First-principles data

| Formula | Symmetry | Functional | Result |
|---|---|---|---|
| Ge2Cd2STe3 | P4/mmm | PBEsol | unit-cell volume 198.7 Å³; number of formula units Z 1; volume per atom 24.84 Å³ |
| CaBe2PAs | I4mm | HSE06 | cell volume 164.6 Å³; number of atoms in the cell 10 |
| C2 N1 Ti6 Zr3 | C2/m | r2SCAN | unit cell volume (Z = 2) 375.5 Å³ |
| C₁₆H₆Cu₂N₁₆ | P2₁/c | r2SCAN+rVV10 | cell volume V 927.2 Å³; number of atoms in the cell 80 |